Simulation summary

Mn2NiO3 (space group P-3m1)
functional: SevenNet-0 (machine-learned potential)
conventional cell volume: 64.36 Å³
number of formula units Z: 1

LaGd2Al3Te6 (space group P1)
functional: MACE-MPA-0 (machine-learned potential)
unit-cell volume: 339.1 Å³
number of atoms in the cell: 12

intermetallic MgSc6Sn (space group P-6m2)
functional: PBEsol
volume of the unit cell (Z = 1): 180.2 Å³

lead bismuth uranium nitride (PbBiU4N4) (space group P4/mmm)
functional: r2SCAN+rVV10
unit cell volume (Z = 1): 192.3 Å³

intermetallic SrCa3Mg8 (space group P3m1)
functional: PBEsol
cell volume: 339.8 Å³
number of atoms in the cell: 12

HfSnO4 (space group Cmmm)
functional: SevenNet-0 (machine-learned potential)
cell volume: 151.8 Å³
number of atoms in the cell: 12

AlSr2GeO6 (space group Fm-3m)
functional: r2SCAN
volume of the unit cell (Z = 4): 440.0 Å³

intermetallic Ti2OsCu3Al2 (space group Pn-3m)
functional: PBE
volume of the conventional unit cell (Z = 2): 223.7 Å³
volume per atom: 13.98 Å³

strontium cobalt hydride (Sr2CoH6) (space group Fm-3m)
functional: r2SCAN
unit cell volume: 405.0 Å³
number of formula units Z: 4

cesium lead sulfide (Cs2Pb2S3) (space group P2_1/c)
functional: r2SCAN+rVV10
cell volume V (14 atoms): 492.5 Å³
volume per atom: 35.18 Å³

mercury tungsten selenide (HgW2Se4) (space group P-3m1)
functional: r2SCAN+rVV10
volume of the unit cell: 152.0 Å³
number of atoms in the cell: 7

hcp Li (space group P63/mmc)
functional: PET-OMat-S (machine-learned potential)
volume of the conventional unit cell: 40.22 Å³
number of atoms in the cell: 2

SiGe7 (space group P3m1)
functional: GFN1-xTB (tight binding)
unit cell volume: 192.2 Å³
number of formula units Z: 1

barium calcium iodide (Ba3CaI8) (space group Cm)
functional: r2SCAN+rVV10
unit cell volume: 1094 Å³
number of formula units Z: 2

intermetallic ScNiAl (space group Pnma)
functional: r2SCAN
volume of the unit cell (Z = 4): 189.1 Å³
volume per atom: 15.76 Å³

TaCuNi (space group P63/mmc)
functional: r2SCAN
cell volume V: 80.02 Å³
number of atoms in the cell: 6